| compound | functional | ratio of upper to lower edge energy of the lowest-energy phonon gap with the r2SCAN meta-GGA (taken as 1 if gapless) | r2SCAN-calculated energy of zero-point motion [meV per atom] | vib. entropy (298 K, r2SCAN) [J/(mol K)] | observed |
|---|---|---|---|---|---|
| R-niobium(V) oxide (Nb2O5) | r²SCAN, harmonic | 1 | 70.6 | 131.6 | Nb2O5 (monoclinic): standard entropy 137 J/(mol K) (298 K) |